{"compound": "cubic Zn2ZrMg", "space_group": "Fm-3m, no. 225", "method": "r²SCAN", "resistivity ρ at 300 K [micro-ohm cm]": 16.3}
{"compound": "orthorhombic PaPtNaSe3", "space_group": "Cmcm, no. 63", "method": "r2SCAN shifted to the HSE06 gap", "n(0)": 3.06, "ε∞": 9.37, "real refractive index (589 nm)": 3.91, "birefringence Δn at long wavelengths": 0.565, "birefringence at 589 nm": 1.796, "photon energy hν at the 1 per micron onset of direct absorption [eV]": 1.44}
{"compound": "orthorhombic C8O4S2", "space_group": "Pnnm, no. 58", "method": "r2SCAN+D4", "remark": "without LO-TO splitting", "top zone-centre optical mode [1/cm]": 1862}
{"compound": "ThSi2-type YSi2", "space_group": "I41/amd", "system": "+1.5% biaxial strain in the (110) plane", "method": "r²SCAN", "lowest Γ-point phonon frequency excluding acoustic modes (imaginary reported as negative) [1/cm]": 100.5}
{"compound": "triclinic Sr3BaSb4H4", "space_group": "P1, no. 1", "method": "PET-OMat-S (machine-learned potential)", "cell volume per atom [Å³ per atom]": 26.8}
{"compound": "orthorhombic Co3TaB2", "space_group": "Imma, no. 74", "method": "r²SCAN", "DOS at the Fermi level [per eV per atom]": 0.48}
{"compound": "tetragonal Pt3NiCa2Si4", "space_group": "P-4m2, no. 115", "method": "r²SCAN", "single-crystal elastic constant C11 [GPa]": 196, "single-crystal elastic constant C12 [GPa]": 76.2, "single-crystal elastic constant C13 [GPa]": 118, "single-crystal elastic constant C33 [GPa]": 205, "single-crystal elastic constant C44 [GPa]": 60.1, "single-crystal elastic constant C66 [GPa]": 24.8}
{"compound": "PdSi/InP(110)", "method": "r²SCAN", "interface energy per unit area [J m-2]": 0.752}
{"compound": "rhombohedral Ba3As2O8(0001) covered by TiSi2(010) [Fddd]", "method": "r2SCAN+rVV10", "remark": "this method failed a lab check: work of separation", "work of separation W_sep [J m-2]": 0.54}
{"compound": "orthorhombic Al3Zr", "space_group": "Pmmn, no. 59", "method": "r²SCAN", "(ρλ)_max (worst transport axis) [×10⁻¹⁶ Ω m²]": 35.9}
{"compound": "monoclinic ZnCdSe2", "space_group": "Cm, no. 8", "system": "point defect V_Zn, Wyckoff site 2a, (x, y, z) = (0.49, 0, 0.48), atomic chemical potentials minimizing the defect formation energy", "method": "r2SCAN+rVV10 with HSE06 band edges", "remark": "further charges may be stable", "E_form at the VBM (q = +2) [eV]": 1.91, "E_form at the VBM (q = 0) [eV]": 2.15, "E_form at the VBM (q = -1) [eV]": 2.40, "E_form at the VBM (q = -2) [eV]": 3.25}
{"compound": "Sr2YNi9", "space_group": "R-3m", "method": "r²SCAN", "magnetic polarization J [T]": 0.17, "DOS spin polarization at EF [%]": -46}